Simulation summary

According to r²SCAN+rVV10, AgYSrTe2S (Cmcm, no. 63) (at T = 600 K) has a third- to second-order force ratio F3/F2 in percent at classical thermal displacements of 29, a percentage share of four-phonon interactions in the scattering of heat-conducting phonons of 15 and a percentage contribution of tunneling to thermal conductivity of 18.
According to r²SCAN, AlY5Ge5 (Cmcm, no. 63) has a number of electrons in occupied 4p states per Ge atom of 3.0 and a mean energy of the filled germanium 4p states measured from the Fermi level of -2.77 eV.
At the r²SCAN+rVV10 level, Li2In2Te3S (C2) shows a formation energy per atom of -0.8 eV atom⁻¹.
At the r²SCAN shifted to the HSE06 gap level, Bi14O36Se5 (C2, no. 5) shows an E_onset (direct absorption, α = 1/μm) of 4.14 eV, a calculated energy difference ΔE (absorption onset minus band gap) of 0.28 eV, an E_onset (direct absorption, α = 10/μm) of 4.77 eV, a 589 nm absorption coefficient due to k-conserving transitions of 0.00 per μm and an ideal PCE at 0.5 μm absorber thickness (direct transitions only) of 0.0 %.
At the PBEsol level, Al2Ga2PAs3 (Fmm2, no. 42) (ε_biax = +1.5% in the (001) plane, all other strains zero) shows a lowest optical-branch frequency at the BZ center (negative for an imaginary mode) of 89.41 cm-1.
At the r²SCAN level, TaMg2N3 (Cmc21, no. 36) shows a position of the strongest Raman peak of 850 cm-1, an area % of the strongest Raman peak of 37, a scattering efficiency of the strongest Raman line of 180 ×10⁻⁹ per cm per sr, a Raman scattering efficiency dS/dΩ summed over all modes of 480 ×10⁻⁹ per cm per sr and an average electronic dielectric constant of 4.89.
According to PBEsol, Zr2La2O7 (Fd-3m, no. 227) (at a pressure of 6 GPa) has a calculated Eg^dir of 4.005 eV.
At the r²SCAN level, Rh4YLaGe4 (P4/mmm, no. 123) shows a K0 of 132 GPa.
At the r²SCAN level, the (11-2) surface of Sr2CaB2O6 (C2/m, no. 12) (O termination above SrO) shows an outward shift δz of outer O atoms with respect to mid-slab of -1.25 Å.
According to r²SCAN, NASICON-type TlTi2P3O12 has a formation energy per atom of -2.7 eV atom⁻¹.
According to r²SCAN, LaMg4Ni (Pmma) has a stiffness coefficient c44 of 30.3 GPa, a stiffness coefficient c55 of 32.4 GPa and a stiffness coefficient c66 of 44.1 GPa.
According to PBEsol, Ga7Bi2 (P-31m) has a formation energy per atom of 0.1 eV atom⁻¹.
At the r²SCAN+rVV10 level, K2FrI3 (P-3m1, no. 164) shows an ab-plane effective electron mass of 0.36 m_e and an electron m* (∥ c) of 0.37 m_e.
At the PBEsol+DMFT at 600 K, paramagnetic level, Hf3Ni2Si2O4 (I4/mmm, no. 139) (double counting: following, bands: pbesol, kelvin: 600) shows a charge gap of the paramagnetic DMFT solution of 0.0 eV, a mass enhancement m*/m from DFT+DMFT of 1.02, a Sommerfeld parameter γ per f.u. in dynamical mean-field theory (DMFT) of 7.1 mJ/(mol K²), a largest long-lived local moment of the paramagnet along a single axis from dynamical mean-field theory of 0.02 μ_B and a largest instantaneous local magnetic moment along one axis from DMFT of 0.76 μ_B.
According to r²SCAN, Mo3Y2O12 (P-421m, no. 113) has an electric field gradient (EFG) Vzz at yttrium nuclei of -5.50 ×10²¹ V/m² and an EFG asymmetry parameter η at the Y site of 0.05.
At the r²SCAN level, AgMg2Ac (Cmcm, no. 63) shows an unscreened plasma frequency of 3.66 eV, a vF,rms of 4.91 ×10⁵ m/s, a ρλ of 19.5 ×10⁻¹⁶ Ω m², a lowest Drude plasma frequency of 3.21 eV, a largest principal plasma frequency of 4.34 eV and a ρλ along the most favorable axis of 14.6 ×10⁻¹⁶ Ω m².